[PBE+D4] copper monoselenide in P42/mmc: conventional cell volume (Z = 2) = 83.37 Å³
[LDA] Sc2ZrPd3 in P4/mmm: conventional cell volume (Z = 1) = 102.3 Å³
[PET-OMat-S+D3(BJ) (machine-learned potential)] ordered ZrSe1.5S0.5 in Cm: conventional cell volume (12 atoms) = 285.8 Å³, volume per atom = 23.82 Å³
[r2SCAN] Lu4Hf3O12 in P-1: conventional cell volume = 476.9 Å³, number of atoms in the cell = 38, volume per atom = 12.55 Å³
[r2SCAN] Sr7ClF13 in P3: conventional cell volume = 331.8 Å³, number of formula units Z = 1
[PBEsol] niobium phosphide in I41md: conventional cell volume = 124.4 Å³, number of formula units Z = 4, volume per atom = 15.54 Å³
[r2SCAN] La23TcO25(O2)11F in Pm: conventional cell volume = 1111 Å³, number of atoms in the cell = 72
[rev-vdW-DF2] DySbTe3 in P2/m: conventional cell volume (Z = 2) = 336.5 Å³, volume per atom = 33.65 Å³